r²SCAN+rVV10 with HSE06 band edges predicts that TlAsS2(001) on hexagonal GaN(0001)A has a VBM of TlAsS2 relative to GaN of 1.32 eV and a CBM of TlAsS2 relative to GaN of 0.28 eV.

r²SCAN with hybrid band edges gives the Pr0.9Sc0.1O1.5/GaN interface (remark: a learned potential made the glass; 4f levels left out) a ΔEv (barrier for holes) of 0.355 eV.

r2SCAN meta-GGA predicts that the (100) surface plane of γ-Bi2MoO6 (O-terminated, with half a layer of O, Mo, 2 Bi, half a layer of O and 3 O beneath) has a surface energy γ of 0.58 J/m2.

r2SCAN meta-GGA gives TaVW3 in Cmcm, No. 63 an enthalpy of formation of -0.07 eV atom⁻¹.

r²SCAN shifted to the HSE06 gap gives AuSbO4 in C2/c, No. 15 an absorption threshold for vertical transitions at α = 1 μm⁻¹ of 3.83 eV, a calculated offset of the absorption onset above the band gap of 0.08 eV, an absorption threshold for vertical transitions at α = 10 μm⁻¹ of 3.90 eV, a direct absorption coefficient at 589 nm of 0.00 per μm and a theoretical maximum power conversion efficiency of a 0.5 μm thick solar cell from direct absorption of 0.2 %.

HSE06 hybrid DFT gives KEu(NH2)4 in C2/c, No. 15 a calculated direct gap Eg^dir of 2.50 eV.

r²SCAN+rVV10 predicts that InGaThBr6 in P-31c, No. 163 has an average Bader charge of In of 0.78 e, an average Bader charge of Ga of 0.69 e, an average Bader charge of Th of 2.44 e and an average Bader charge of Br of -0.65 e.

r2SCAN meta-GGA gives the (001) surface plane of ScSbS3 in Pnma, No. 62 a surface IP of 5.57 eV.

r²SCAN+rVV10 with HSE06 band edges predicts that Fm-3m Al(111) on Pnma Ca2Si(001) (remark: this method failed a lab check: a barrier's change between two metals on one substrate) has a Schottky barrier Φn of 0.525 eV and a Schottky barrier Φp of 0.152 eV.

HSE06 hybrid DFT predicts that Ga4SnSb2Se in I-42m, No. 121 has a calculated direct gap Eg^dir of 0.56 eV, a calculated SOC-corrected band gap of 0.43 eV, a crystallographic density Dx of 5.35 g/cm3 and an energy relative to the most stable decomposition products of 45 meV/atom.

r²SCAN+rVV10 gives SrSn3O2F10 in C2/m an enthalpy of formation of -2.92 eV atom⁻¹.

r²SCAN with HSE06 band edges gives the V_I defect in Ra2B5O9I in Pnn2, No. 34 (2b (0, 0.5, -0.13)) a zero-phonon energy for hole capture at a centre of charge 0 of 3.55 eV, a Franck-Condon shift dFC for capture of a hole by a center of charge 0 of 0.62 eV, a mean phonon energy Eph for capture of a hole by the 0 charge state of 56 meV, a classical barrier for nonradiative hole capture in charge state 0 of 3.49 eV, a luminescence peak if a centre of charge 0 captures a hole radiatively of 2.93 eV and an emission bandwidth at 300 K for hole capture by a center of charge 0 of 0.49 eV.

r2SCAN meta-GGA gives RbTlCeF6 in P42nm a Vzz(Ce) of -9.85 ×10²¹ V/m² and a cerium electric field gradient (EFG) asymmetry parameter of 0.89.

r²SCAN+U predicts that Ni5Te2O12 in C2, No. 5 has an electron effective mass me* along the a direction of 6.2 m_e and an electron m* (∥ b) of 28 m_e.

r²SCAN with spin–orbit coupling gives holes in ZnGaAlTeSe3 in P1, No. 1 a Seebeck coefficient S at T = 300 K and doping concentration 1e+18 cm⁻³ of 458 uV/K, a Seebeck coefficient S at T = 300 K and doping concentration 1e+19 cm⁻³ of 269 uV/K, a Seebeck coefficient S at T = 300 K and doping concentration 1e+20 cm⁻³ of 125 uV/K and a Seebeck coefficient S at T = 300 K and doping concentration 1e+21 cm⁻³ of 60 uV/K.

r2SCAN meta-GGA gives PdSeO4 in C2/c, No. 15 a root-mean-square displacement of palladium atoms along a at 298 K of 0.098 Å, a Pd rms displacement from equilibrium along b, ⟨u_b²⟩^(1/2), at 298 K of 0.125 Å, a r.m.s. amplitude of thermal vibration of Pd along the c-axis at T = 298 K of 0.097 Å, a root-mean-square displacement of selenium atoms along a at 298 K of 0.088 Å, a Se rms displacement from equilibrium along b, ⟨u_b²⟩^(1/2), at 298 K of 0.126 Å and a r.m.s. amplitude of thermal vibration of Se along the c-axis at T = 298 K of 0.094 Å.

mBEEF predicts that a neutral H vacancy in Ba2NH in R3m (28-atom cell) has a net spin magnetisation per cell of 1 Bohr magnetons and a largest local magnetic moment (spin contribution) of 0.021 Bohr magnetons.

r²SCAN+rVV10 with HSE06 band edges gives BaCu2O2(101) on Ba2ZnO3(001) a VBM of BaCu2O2 relative to Ba2ZnO3 of 1.00 eV and a CBM of BaCu2O2 relative to Ba2ZnO3 of -0.885 eV.

r²SCAN+rVV10 predicts that W3Te4Se2 in P-6m2, No. 187 has a nearest-neighbour W–Se distance of 2.57 Å and a nearest-neighbour W–Te distance of 2.71 Å.

r2SCAN meta-GGA predicts that FeNiAl2 in P4/mmm, No. 123 has a product of resistivity and electron mean free path along the least favourable axis of 28.9 ×10⁻¹⁶ Ω m².

r2SCAN meta-GGA predicts that V6C3N in R3, No. 146 has an atomic volume of 10.1 Å3/atom.

r2SCAN meta-GGA predicts that C2H8N4O4Se in P-1, No. 2 has an electronic band gap at the r2SCAN level without SOC of 4.76 eV.

r2SCAN meta-GGA gives Ni4Rh3Cu in I4/mmm, No. 139 a Fermi-level DOS projected onto Ni 3d orbitals (per eV per Ni atom) of 0.80, a Fermi-level DOS projected onto Rh 4d orbitals (per eV per Rh atom) of 0.78 and a Fermi-level DOS projected onto Cu 3d orbitals (per eV per Cu atom) of 0.21.

r2SCAN meta-GGA predicts that Nb3V8Al in P3m1, No. 156 has a Vzz(Al) of 0.09 ×10²¹ V/m², an aluminum electric field gradient (EFG) asymmetry parameter of 0.00, a magnitude of e²qQ/h at the Al site of 0.324 MHz and a highest Al NQR frequency of 0.097 MHz.